KLuCo₂O₅ (space group P4/mmm, tetragonal) by r²SCAN+U -> conventional cell volume (9 atoms) 106.9 Å³, volume per atom 11.88 Å³
Ni₅InP (space group P4/mmm, tetragonal) by DFT (r2SCAN) -> unit-cell volume 84.91 Å³, number of atoms in the cell 7
CdMnTe₂ (space group P3̄m1, trigonal) by MACE-MPA-0 (machine-learned potential) -> cell volume (Z = 1) 108.4 Å³
AlGaTe₅ (space group P1, triclinic) by PET-OMAD-S+D3(BJ) (machine-learned potential) -> unit cell volume (7 atoms) 198.5 Å³